Simulation summary

LiBC in P63/mmc, (11-20) surface, 4.1 Å film / r²SCAN / surface electron affinity χ: 3.47 eV
γ-MnS in P63mc, (10-10) surface, ending in MnS over MnS, from the bulk band edges / HSE06 / surface electron affinity χ: 2.93 eV
GaSrH5 in Pnma, (100) surface plane, top layer 3 H, then Ga, 2 H, Sr, Sr, 2 H, Ga, H, 2 H and 3 H, from the bulk band edges / HSE06 / surface electron affinity χ: 1.94 eV
MgGe2I6 in C2/m, ultrathin sheet, 1 layer / r2SCAN+rVV10 / surface electron affinity χ: 3.35 eV
K2GeAs2 in Ibam, (010) surface plane, top layer K, then As, from the bulk band edges / r2SCAN+rVV10 / surface electron affinity χ: 1.91 eV
Rb2MoS4 in Pnma, (101) surface, ending in 2 S over Rb, from the bulk band edges / HSE06 / surface electron affinity χ: 3.65 eV
LuTaO4 (lutetium tantalate) in I41/a, (001) surface plane, top layer 2 O, then LuTa, from the bulk band edges / HSE06 / surface electron affinity χ: 2.70 eV
usovite (Al2MgCaBa2F14), (310) surface plane, top layer 3 F, then 2 F, from the bulk band edges / HSE06 / surface electron affinity χ: 0.58 eV
La3VO8H3 in P21/m, (001) surface plane, top layer 2 O, then OH3, from the bulk band edges / r2SCAN+U / surface electron affinity χ: 1.78 eV
C6H6CdN8O4 in C2/c, (001) surface plane, top layer O (out of CO2N2), then CON2 (out of CO2N2), H, CNH, NH, CdC2, NH, CNH, H and CO2N2, from the bulk band edges / HSE06 / surface electron affinity χ: 2.79 eV
ZnCdSe2 in P3m1, (10-12) surface plane, top layer a half-occupied layer of Zn, then Se, from the bulk band edges / HSE06 / surface electron affinity χ: 4.65 eV
Bi2SeS2 in Immm, (011) surface plane, top layer S, then Bi, from the bulk band edges / HSE06 / surface electron affinity χ: 4.38 eV